We ran r²SCAN on PbMgO3 (R-3) and found that its mass per unit volume is 7.61 g/cm³, its E<sub>hull</sub> (compound itself excluded from the hull) is 21 meV atom⁻¹ and its cohesive energy E<sub>c</sub> is 4.38 eV atom⁻¹.

When Sr2SnWO6 (R-3) is calculated with r²SCAN+rVV10, the mass per unit volume is 6.90 g/cm³, the E<sub>hull</sub> (compound itself excluded from the hull) is 45 meV atom⁻¹, the cohesive energy E<sub>c</sub> is 5.97 eV atom⁻¹ and the electronic DOS g(E<sub>F</sub>) is 0.01 per eV per atom.

When ZnAl<sub>2</sub>GeSe<sub>6</sub> (P-4) is calculated with r²SCAN+rVV10, the mass per unit volume is 4.51 g/cm³, the E<sub>hull</sub> (compound itself excluded from the hull) is 9 meV atom⁻¹ and the cohesive energy E<sub>c</sub> is 3.71 eV atom⁻¹.

We ran r²SCAN on Mg<sub>2</sub>Ir<sub>5</sub>GaB<sub>2</sub> (P4/mbm) and found that its mass per unit volume is 14.15 g/cm³, its E<sub>hull</sub> (compound itself excluded from the hull) is -88 meV atom⁻¹, its cohesive energy E<sub>c</sub> is 6.01 eV atom⁻¹ and its electronic DOS g(E<sub>F</sub>) is 0.22 per eV per atom.

When SiBrCl<sub>2</sub> (P2<sub>1</sub>/c) is calculated with rev-vdW-DF2, the mass per unit volume is 2.40 g/cm³ and the E<sub>hull</sub> (compound itself excluded from the hull) is 23 meV atom⁻¹.

When Na<sub>2</sub>Li<sub>2</sub>B<sub>2</sub>O<sub>5</sub> (Cmcm) is calculated with r²SCAN, the mass per unit volume is 2.46 g/cm³.

When BiZn<sub>32</sub>Ta<sub>15</sub>O<sub>72</sub> (P3) is calculated with r²SCAN, the mass per unit volume is 7.78 g/cm³, the E<sub>hull</sub> (compound itself excluded from the hull) is 36 meV atom⁻¹ and the cohesive energy E<sub>c</sub> is 5.35 eV atom⁻¹.

When orthorhombic perovskite ErAlO<sub>3</sub> is calculated with r²SCAN0, the mass per unit volume is 8.19 g/cm³ and the E<sub>hull</sub> (compound itself excluded from the hull) is -8 meV atom⁻¹.

When YRu<sub>2</sub>Al<sub>10</sub> (Cmcm) is calculated with r²SCAN, the mass per unit volume is 4.45 g/cm³, the E<sub>hull</sub> (compound itself excluded from the hull) is -45 meV atom⁻¹, the cohesive energy E<sub>c</sub> is 4.61 eV atom⁻¹ and the electronic DOS g(E<sub>F</sub>) is 0.25 per eV per atom.

We ran r²SCAN on GaNbO<sub>2</sub> (P2<sub>1</sub>/m) and found that its mass per unit volume is 5.41 g/cm³, its E<sub>hull</sub> (compound itself excluded from the hull) is 54 meV atom⁻¹, its cohesive energy E<sub>c</sub> is 5.78 eV atom⁻¹ and its electronic DOS g(E<sub>F</sub>) is 0.05 per eV per atom.

When glassy (HfO<sub>2</sub>)<sub>0.635</sub>(Y<sub>2</sub>O<sub>3</sub>)<sub>0.198</sub>(ZrO<sub>2</sub>)<sub>0.168</sub> is calculated with r²SCAN+rVV10 (remark: a learned potential made the glass), the mass density ρ<sub>m</sub> is 7.474 g/cm³, the elastic modulus (E) is 132.615 GPa, the mean cation coordination number is 6.426, the mean nearest-neighbour bond distance is 2.182 Å and the E<sub>form</sub> is -3.775 eV atom⁻¹.

When Pb<sub>16</sub>Zn<sub>4</sub>Ti<sub>3</sub>SnNb<sub>8</sub>O<sub>48</sub> (Cm) is calculated with r²SCAN, the mass per unit volume is 8.15 g/cm³, the E<sub>hull</sub> (compound itself excluded from the hull) is 35 meV atom⁻¹ and the cohesive energy E<sub>c</sub> is 5.33 eV atom⁻¹.